crystal & symmetry & case & functional & surface ionization potential (IP) [eV] \\
\hline
double perovskite NaLa$_{2}$IrO$_{6}$ & - & (001)-oriented surface, outermost layer 1.5 O (out of 2 O), subsurface NaIr, from the bulk band edges & r2SCAN & 4.62 \\
Zn$_{4}$BeS$_{5}$ & I$\bar{4}$m2, #119 & (1110)-oriented surface, outermost layer Zn$_{4}$BeS$_{5}$, subsurface Zn$_{4}$BeS$_{5}$, from the bulk band edges & r2SCAN & 6.30 \\
InGa$_{2}$B$_{2}$P$_{5}$ & R3m, #160 & (11$\bar{2}$0)-oriented surface, 7.3 Å film & r2SCAN & 5.32 \\
Ba$_{2}$CrO$_{5}$ & C2/m, #12 & (001)-oriented surface, no spin & r2SCAN & 5.44 \\
C11H10Cl2CuIN2S2 & P-1 & (100) surface, ending in H (out of CH) over S (out of CS), C (out of CH), H (out of CH), H, C, S, C (out of CS), C, C (out of CH) and H, from the bulk band edges & HSE06 & 4.73 \\
zavaritskite (bismuth oxide fluoride) & - & (001)-oriented surface, outermost layer F, subsurface Bi, from the bulk band edges & HSE06 & 7.40 \\
T2-MgAl2C2 & P-3m1 & (0001) surface, ending in Al over C, from the bulk band edges & r2SCAN & 3.83 \\
α-aluminum trifluoride & R$\bar{3}$c, #167 & (0001)-oriented surface, outermost layer half a layer of F, subsurface Al, from the bulk band edges & r2SCAN & 13.15 \\